DFT results

| Compound | Symmetry | Theory | Formation energy [eV per atom] |
|---|---|---|---|
| MoSrNaN3 | No. 9 | BEEF-vdW | -0.7 |
| ScBr2Cl | No. 12 | r2SCAN+rVV10 | -2.1 |